Computed values

| formula | space group | system | functional | remark | result |
|---|---|---|---|---|---|
| KYP4O12 | C2/c, #15 | - | r²SCAN | - | calculated band gap E_g 6.31 eV |
| Pt3Cu2Ga intermetallic | Cmmm, #65 | - | r²SCAN | - | number of electrons in occupied 4p states per Ga atom 2.3; occupied Ga 4p band center relative to the Fermi level -4.92 eV |
| YOF(01-12)/TiO2(101) [I4_1/amd] interface, fit 2 | - | - | r²SCAN+rVV10 | - | separation work 0.905 J m⁻²; d_min (film–substrate) 1.97 Å; dipole-induced potential shift at the interface -1.21 eV |
| LiMnCl4 | P-1 | - | r²SCAN+U+rVV10 | - | average volume per atom 21.3 Å3/atom |
| copper uranium chloride CuUCl6 | Cm, #8 | - | r²SCAN+rVV10 shifted to the HSE06 gap | - | refractive index for 589 nm light polarised parallel to the b-axis 2.00; RI at 589 nm (38° from the c axis) 2.30; principal refractive index at 589 nm (41° from a) 2.55 |
| YRhIn2 | Cmcm | +1.6% biaxial strain in the (100) plane | DFT-LDA | - | electronic density of states near the Fermi level (within about 0.2 eV) 0.580 states/eV per atom; strain energy per atom 2.763 meV per atom; half-trace of the in-plane stress tensor (compression negative) 1.214 GPa |
| Ba4Sb6O19 | I23, #197 | - | r²SCAN | - | calculated minimum direct energy gap 1.87 eV; calculated band gap with SOC 1.84 eV |
| cesium rubidium lithium bromide CsRbLi4Br6 | C2/m, #12 | lattice parameters set to CsRbLi4Cl6 values | GGA-PBEsol | without LO-TO splitting | highest phonon wavenumber at q = 0 (without LO–TO splitting) 410 cm^-1 |